{"compound": "YBi2", "space_group": "Pnma, #62", "method": "r2SCAN+rVV10", "colour CIELAB (L*)": 82, "colour CIELAB (a*)": -4, "colour CIELAB (b*)": 2, "colour CIELAB (C*)": 4}
{"compound": "Pt12Si5", "space_group": "I4/m, #87", "method": "r2SCAN meta-GGA", "colour CIELAB (L*)": 78, "colour CIELAB (a*)": 0.00}
{"compound": "La3SbTe2", "space_group": "P-3m1, #164", "method": "r2SCAN+rVV10", "colour CIELAB (L*)": 58, "colour CIELAB (a*)": 1, "colour CIELAB (b*)": -4, "colour CIELAB (C*)": 4}
{"compound": "1T-vanadium disulfide", "method": "r2SCAN+rVV10", "colour CIELAB (L*)": 71, "colour CIELAB (a*)": -6, "colour CIELAB (b*)": 12, "colour CIELAB (C*)": 13}